Simulation summary

We ran r2SCAN shifted to the HSE06 gap on tetragonal Hf2Pt2AlBi (space group No. 122) and found that its refractive index at 589 nm (across c) is 5.30 and its refractive index at 589 nm (along c) is 5.53.

When cubic TaNb6In (space group No. 200) is calculated with PBEsol, the resistivity at 300 K is 64 μΩ cm.

We ran r²SCAN on cubic Sm3DyN4 (space group No. 221) (remark: 4f levels left out) and found that its computed band gap is 0.2 eV.

When monoclinic Sc3RhSi3 (space group No. 12) is calculated with r²SCAN, the permittivity at 633 nm (ε1) is 4.7 and the permittivity at 633 nm (ε2) is 14.